Computed values

Q: What does r2SCAN+D4 give for KO3Cl phase II [R3m, rhombohedral]?
A: The unit cell volume (hexagonal axes, 15 atoms) is 236.5 Å³.

Task: estimate the r2SCAN result for Au2 Ca1 Si2 [I4/mmm, tetragonal].
Answer: unit cell volume 188.7 Å³, number of atoms in the cell 10 and volume per atom 18.87 Å³